Calculated properties

Q: What does r2SCAN+rVV10 give for Ti$_2$TaSe$_6$ [No. 162]?
A: The absorption cross section per unit volume of a small sphere in water from 400 to 700 nm is 17 μm²/μm³ and the absorption cross section per unit volume of a small sphere in water from 700 to 1350 nm is 6.0 μm²/μm³.

Task: estimate the DFT (r2SCAN) result for NbGaSi [Cmcm].
Answer: absorption cross section per unit volume of a small sphere in water from 400 to 700 nm 7.6 μm²/μm³ and absorption cross section per unit volume of a small sphere in water from 700 to 1350 nm 3.4 μm²/μm³

Q: What does DFT (r2SCAN) give for ScTiB$_3$ [No. 63]?
A: The absorption cross section per unit volume of a small sphere in water from 400 to 700 nm is 14 μm²/μm³ and the absorption cross section per unit volume of a small sphere in water from 700 to 1350 nm is 8.6 μm²/μm³.

Task: estimate the DFT (r2SCAN) result for HfZr$_2$In [No. 123].
Answer: absorption cross section per unit volume of a small sphere in water from 400 to 700 nm 15 μm²/μm³ and absorption cross section per unit volume of a small sphere in water from 700 to 1350 nm 4.3 μm²/μm³

Q: What does DFT (r2SCAN) give for Rh$_2$SiAs [No. 31]?
A: The absorption cross section per unit volume of a small sphere in water from 400 to 700 nm is 9.4 μm²/μm³ and the absorption cross section per unit volume of a small sphere in water from 700 to 1350 nm is 3.3 μm²/μm³.

Task: estimate the r2SCAN+rVV10 result for In$_4$I$_4$Br [No. 12].
Answer: absorption cross section per unit volume of a small sphere in water from 400 to 700 nm 6.3 μm²/μm³ and absorption cross section per unit volume of a small sphere in water from 700 to 1350 nm 4.8 μm²/μm³

Task: estimate the DFT (r2SCAN) result for LiPa$_2$Pt$_3$ [No. 12].
Answer: absorption cross section per unit volume of a small sphere in water from 400 to 700 nm 14 μm²/μm³ and absorption cross section per unit volume of a small sphere in water from 700 to 1350 nm 5.1 μm²/μm³

Task: estimate the DFT (r2SCAN) result for LaMgPd4Zn2 [R-3m].
Answer: absorption cross section per unit volume of a small sphere in water from 400 to 700 nm 25 μm²/μm³ and absorption cross section per unit volume of a small sphere in water from 700 to 1350 nm 4.1 μm²/μm³

Task: estimate the DFT (r2SCAN) result for PtAu2Ga2Sn2 [C2/m].
Answer: absorption cross section per unit volume of a small sphere in water from 400 to 700 nm 13 μm²/μm³ and absorption cross section per unit volume of a small sphere in water from 700 to 1350 nm 3.2 μm²/μm³

Q: What does DFT (r2SCAN) give for AgAu6Ga [Amm2]?
A: The absorption cross section per unit volume of a small sphere in water from 400 to 700 nm is 26 μm²/μm³ and the absorption cross section per unit volume of a small sphere in water from 700 to 1350 nm is 1.9 μm²/μm³.

Q: What does DFT (r2SCAN) give for LaPd$_2$Zn [No. 62]?
A: The absorption cross section per unit volume of a small sphere in water from 400 to 700 nm is 16 μm²/μm³ and the absorption cross section per unit volume of a small sphere in water from 700 to 1350 nm is 6.4 μm²/μm³.

Task: estimate the DFT (r2SCAN) result for SrAu$_2$ [No. 141].
Answer: absorption cross section per unit volume of a small sphere in water from 400 to 700 nm 22 μm²/μm³ and absorption cross section per unit volume of a small sphere in water from 700 to 1350 nm 9.4 μm²/μm³